When hexagonal tantalum(IV) telluride (TaTe$_{2}$) [P6$_{3}$/mmc] is calculated with PBE+D3(BJ), the unit cell volume (12 atoms) is 303.3 Å³.
When orthorhombic CdSnPSb [I2$_{1}$2$_{1}$2$_{1}$] is calculated with r²SCAN, the unit cell volume is 479.0 Å³, the number of formula units Z is 4 and the volume per atom is 29.94 Å³.
When tetragonal CuAu$_{4}$ [I4/mmm] is calculated with r²SCAN, the unit cell volume (Z = 2) is 163.3 Å³.
When trigonal Zn$_{6}$Se$_{2}$STe$_{3}$ [P31m] is calculated with PET-MAD-S 1.6 (machine-learned potential), the unit cell volume is 300.6 Å³ and the number of atoms in the cell is 12.
When hexagonal Sr$_{2}$Mg$_{12}$Ag$_{7}$ [P$\bar{6}$] is calculated with r²SCAN, the unit cell volume (21 atoms) is 473.8 Å³.
We ran r²SCAN on tetragonal La$_{2}$AsN [P4/nmm] and found that its unit cell volume is 200.2 Å³ and its number of atoms in the cell is 8.
We ran LDA on cubic Pd$_{3}$Al [Fm$\bar{3}$m] and found that its unit cell volume is 223.8 Å³, its number of atoms in the cell is 16 and its volume per atom is 13.99 Å³.
When cubic SrIn$_{3}$ [Pm$\bar{3}$m] is calculated with r²SCAN, the unit cell volume (Z = 1) is 112.8 Å³.
We ran r²SCAN on orthorhombic Mg$_{3}$Hf$_{5}$ [Pmm2] and found that its unit cell volume is 177.8 Å³, its number of formula units Z is 1 and its volume per atom is 22.22 Å³.
We ran r²SCAN on trigonal Na$_{2}$Ga$_{2}$O(BO$_{3}$)$_{2}$ [P$\bar{3}$1c] and found that its unit cell volume (26 atoms) is 318.0 Å³ and its volume per atom is 12.23 Å³.
We ran r2SCAN+D4 on orthorhombic vanadyl trifluoride (VOF$_{3}$) [Pmm2] and found that its unit cell volume (5 atoms) is 99.00 Å³.
When tetragonal In$_{2}$PAs [P$\bar{4}$m2] is calculated with GGA-PBEsol, the unit cell volume (4 atoms) is 106.5 Å³ and the volume per atom is 26.63 Å³.
We ran MACE-MPA-0+D3(BJ) (machine-learned potential) on monoclinic In$_{4}$GaSb$_{3}$As$_{2}$ [Cm] and found that its unit cell volume is 619.5 Å³ and its number of formula units Z is 2.
When LiCuTe [F-43m] is calculated with r2SCAN+rVV10, the unit cell volume is 236.9 Å³ and the number of atoms in the cell is 12.
When monoclinic distrontium silicate (Sr$_{2}$SiO$_{4}$) [P2$_{1}$/m] is calculated with r2SCAN+rVV10, the unit cell volume (Z = 2) is 203.5 Å³.
We ran r²SCAN on NaOsO3 [Cmcm] and found that its unit cell volume (Z = 4) is 221.6 Å³.
When chalcopyrite copper aluminum selenide is calculated with SevenNet-l3i5+D3(BJ) (machine-learned potential), the unit cell volume (16 atoms) is 341.3 Å³ and the volume per atom is 21.33 Å³.
We ran revTPSS on C15 LaRh2 [Fd-3m] and found that its unit cell volume is 438.2 Å³ and its number of atoms in the cell is 24.
We ran r²SCAN on monoclinic H$_{2}$B$_{2}$P$_{2}$O$_{7}$ [C2/c] and found that its unit cell volume is 551.2 Å³ and its number of atoms in the cell is 52.
When tetragonal Ba$_{3}$IrO$_{5}$ [I4/mmm] is calculated with r²SCAN, the unit cell volume is 719.3 Å³ and the number of formula units Z is 4.
When orthorhombic Ag$_{2}$InGaTe$_{4}$ [Ama2] is calculated with SevenNet-l3i5 (machine-learned potential), the unit cell volume is 1082 Å³, the number of atoms in the cell is 32 and the volume per atom is 33.81 Å³.
We ran LDA on monoclinic magnesium carbodiimide (MgCN$_{2}$) [C2/m] and found that its unit cell volume is 83.54 Å³ and its number of formula units Z is 2.
When tetragonal Ta$_{5}$Cu [P4/mmm] is calculated with GGA-PBEsol, the unit cell volume is 99.93 Å³, the number of formula units Z is 1 and the volume per atom is 16.65 Å³.
When triclinic LaTi$_{11}$O$_{20}$ [P$\bar{1}$] is calculated with r2SCAN+U, the unit cell volume is 712.3 Å³ and the number of atoms in the cell is 64.
We ran GGA-PBEsol on tetragonal Ba$_{2}$CdTeS$_{6}$ [I4/m] and found that its unit cell volume (Z = 2) is 513.2 Å³.
We ran PET-OMAD-S (machine-learned potential) on LiAg3O2 [Ibam] and found that its unit cell volume is 327.0 Å³ and its number of formula units Z is 4.
We ran r²SCAN on monoclinic LiCuS$_{4}$ [P2/m] and found that its unit cell volume (6 atoms) is 101.6 Å³ and its volume per atom is 16.94 Å³.
We ran MACE-MPA-0 (machine-learned potential) on orthorhombic potassium lead tribromide (KPbBr$_{3}$) [Pnma] (remark: doubtful: it relaxed to a cell whose proportions differ from the given one's by over 8%) and found that its unit cell volume (20 atoms) is 725.2 Å³.
When tetragonal Hf$_{4}$TaNb$_{3}$N$_{4}$ [I4mm] is calculated with MACE-MPA-0 (machine-learned potential), the unit cell volume (24 atoms) is 334.5 Å³ and the volume per atom is 13.94 Å³.
When cubic MnIrCoGe [F$\bar{4}$3m] is calculated with TPSS, the unit cell volume (Z = 4) is 207.3 Å³.
We ran r2SCAN+D3(BJ)-ATM on tetragonal Hg$_{2}$GeTe$_{4}$ [I$\bar{4}$2m] and found that its unit cell volume is 481.1 Å³ and its number of atoms in the cell is 14.
We ran CHGNet 0.3.0 (machine-learned potential) on LiRuF6 [P312] and found that its unit cell volume is 103.0 Å³ and its number of atoms in the cell is 8.